Calculated properties

## Na₂HgSn (Cmcm)
r2SCAN+rVV10 results
energy of formation: -0.2 eV/atom

## Sc₂MgCSb (P4/mmm)
DFT-r2SCAN results
resistivity times mean free path along worst axis: 21.2 ×10⁻¹⁶ Ω m²

## ZrIr5P (P4/mmm)
DFT-r2SCAN results
states at the Fermi level per eV per atom of its element (Zr 4d): 0.14
states at the Fermi level per eV per atom of its element (Ir 5d): 0.47
states at the Fermi level per eV per atom of its element (P 3p): 0.094

## RbNaCo2Cl8 (P1)
r2SCAN+U+rVV10 results
electron mass (at 6° from a): 36 m_e

## Ti₂MoRh (Pm-3m)
DFT (LDA) results
remark: doubtful: it includes the strain energy of another functional's geometry
energy relative to the Fm-3m order: 6.344 meV/atom

## ordered YTe₀.₅S₀.₅ (R-3m)
r2SCAN+rVV10 results
elastic constant (C11): 132 GPa
elastic constant (C12): 51.7 GPa
elastic constant (C13): 57.2 GPa
elastic constant (C33): 135 GPa
elastic constant (C44): 62.1 GPa
elastic constant (C14): 27.7 GPa

## Yb₂Cu₃(TeO₃)₄Cl₄ (P-1)
r2SCAN+rVV10 results
energy of formation: -1.6 eV/atom

## 4H-SiC (P63mc), As on Si's site next to a vacancy of C
DFT-r2SCAN results
lowest energy found relative to the nearest pair (charge +1, 3.61 Å apart): 1.75 eV
lowest energy found relative to the nearest pair (charge +1, 3.62 Å apart): 1.71 eV

## CeRuSi (P4/nmm)
DFT-r2SCAN results
plasma frequency: 2.88 eV
rms Fermi velocity: 2.55 ×10⁵ m/s
resistivity times mean free path: 16.6 ×10⁻¹⁶ Ω m²
lowest plasma frequency: 2.83 eV
highest plasma frequency: 2.97 eV
resistivity times mean free path along best axis: 16.3 ×10⁻¹⁶ Ω m²

## D022 VPd3 (I4/mmm), at 300 K
DFT-r2SCAN results
frequency below which heat is carried (50%): 85 cm-1
frequency below which heat is carried (90%): 165 cm-1

## ordered WS₀.₂₅Te₁.₇₅ (Pm), neutral S on the Te site (STe) (site 5 of 7), 24-atom simulation cell
GW (G₀W₀@r2SCAN) results
calculated widest gap near the Fermi level: 1.024 eV
calculated gap between filled and empty levels: 1.024 eV

## Gd₂CBr₂ (P-3m1)
r2SCAN+rVV10 results
hole mass (in the ab plane): 0.93 m_e
hole mass (along c): 14 m_e

## Ni₂V₂O₇ (P2₁/c)
r2SCAN+U results
energy of formation: -2.0 eV/atom

## Ti₄Nb₂C₃P₃ (C2/c)
DFT-r2SCAN results
remark: metallic, and in good metals electrons carry most of the heat
bulk over shear modulus: 1.45
longitudinal sound speed: 8.60 km/s
transverse sound speed: 5.16 km/s
mean sound speed: 5.71 km/s
Debye temperature: 724 K
minimum lattice thermal conductivity: 1.9 W/(m K)

## M'-type LuTaO₄, vacancy on the Lu sublattice (VLu)
DFT-HSE06 results
transition level above valence band (+3/+2): 1.11 eV
transition level below conduction band (+3/+2): 4.65 eV
transition level above valence band (0/-1): 1.45 eV
transition level below conduction band (0/-1): 4.30 eV

## NaVO2F2 (P21), holes
r2SCAN with spin–orbit coupling results
Seebeck coefficient at 300 K (doping 1e+18 per cm³): 758 μV/K
Seebeck coefficient at 300 K (doping 1e+19 per cm³): 559 μV/K
Seebeck coefficient at 300 K (doping 1e+20 per cm³): 361 μV/K
Seebeck coefficient at 300 K (doping 1e+21 per cm³): 163 μV/K